First-principles data

1. Y4CuTe2Se (P2/m): r²SCAN+rVV10 elastic modulus c46 19.4 GPa
2. Mn2 Pd1 Pt9 (P4/mmm, #123): r2SCAN meta-GGA elastic modulus c11 314 GPa, elastic modulus c12 194 GPa, elastic modulus c13 191 GPa, elastic modulus c33 318 GPa, elastic modulus c44 102 GPa, elastic modulus c66 107 GPa
3. Ag2AuZn (I4/mmm): r2SCAN meta-GGA elastic modulus c11 147 GPa, elastic modulus c12 87.1 GPa, elastic modulus c13 112 GPa, elastic modulus c33 119 GPa, elastic modulus c44 53.4 GPa, elastic modulus c66 23.1 GPa
4. TiPt5Si (P4/mmm): r2SCAN meta-GGA elastic modulus c11 357 GPa, elastic modulus c12 209 GPa, elastic modulus c13 174 GPa, elastic modulus c33 385 GPa, elastic modulus c44 103 GPa, elastic modulus c66 144 GPa